LiTl3O2 [C2/m, monoclinic] | vdW-DF-cx | unit-cell volume (24 atoms): 466.3 Å³
V4Nb2N3 [C2/m] | DFT-PBE | unit-cell volume: 208.2 Å³ | number of atoms in the cell: 18
MgSc2HfO6 [R-3, rhombohedral] | DFT-PBEsol | unit-cell volume (hexagonal axes): 360.7 Å³ | number of atoms in the cell: 30
CsRb2TlRe4Te8Se2 [R3] | r2SCAN+rVV10 | unit-cell volume (hexagonal axes, 162 atoms): 5652 Å³
GdTi2Ir2 [I4/mmm, tetragonal] | MACE-MPA-0 (machine-learned potential) | unit-cell volume (Z = 2): 196.6 Å³
Sc2Ru3In [Cmmm, orthorhombic] | DFT-r2SCAN | unit-cell volume: 195.7 Å³ | number of formula units Z: 2 | volume per atom: 16.31 Å³
NiCo2Ge2 [P-6m2, hexagonal] | DFT-r2SCAN (remark: not the ground state) | unit-cell volume: 64.15 Å³ | number of formula units Z: 1
CaEuSi2N4 [I-4] | DFT-r2SCAN | unit-cell volume: 199.5 Å³ | number of formula units Z: 2
Si11C [P3m1] | DFT-r2SCAN | unit-cell volume: 222.2 Å³ | number of formula units Z: 1 | volume per atom: 18.52 Å³
ZnHfO3 [R3c] | SevenNet-l3i5 (machine-learned potential) | unit-cell volume (hexagonal axes): 356.6 Å³ | number of atoms in the cell: 30
Ru6Ga5Sn [Cmmm, orthorhombic] | DFT-PBEsol | unit-cell volume (Z = 2): 332.9 Å³
C4H4Li2O6 [C2221, orthorhombic] | r2SCAN+rVV10 | unit-cell volume: 593.3 Å³ | number of formula units Z: 4
La3Y3Zn3Al2Ga [Imm2, orthorhombic] | HISS+SOC | unit-cell volume: 607.1 Å³ | number of formula units Z: 2
AgCd [Pm-3m] | PET-OMAD-S (machine-learned potential) | unit-cell volume: 36.20 Å³ | number of atoms in the cell: 2 | volume per atom: 18.10 Å³
Zn2CdO3 [Cmc21, orthorhombic] | SevenNet-0+D3(BJ) (machine-learned potential) | unit-cell volume (Z = 4): 323.2 Å³
ordered Zr0.5Ti0.5O2 [I-4m2, tetragonal] | DFT-PBEsol | unit-cell volume (12 atoms): 153.3 Å³
Nb3PdAu [I4mm, tetragonal] | DFT-r2SCAN | unit-cell volume: 172.2 Å³ | number of formula units Z: 2
B2 FeCo [Pm-3m] | MEAM (force field) | unit-cell volume: 23.36 Å³ | number of formula units Z: 1
IrGeSe [P21, monoclinic] | DFT-r2SCAN | unit-cell volume: 216.5 Å³ | number of atoms in the cell: 12
TiOsIrAl [F-43m, cubic] | DFT-PBEsol | unit-cell volume: 221.9 Å³ | number of atoms in the cell: 16
ZrTiSiGe [Pm, monoclinic] | DFT-r2SCAN | unit-cell volume (8 atoms): 134.5 Å³
KTiPCl [R3m, rhombohedral] | MACE-MPA-0 (machine-learned potential) | unit-cell volume (hexagonal axes): 279.4 Å³ | number of formula units Z: 3 | volume per atom: 23.28 Å³
MgTe [Fm-3m, cubic] | mBEEF | unit-cell volume: 207.8 Å³ | number of formula units Z: 4
Si3Ge3N8 [C2, monoclinic] | DFT-r2SCAN | unit-cell volume: 290.6 Å³ | number of formula units Z: 2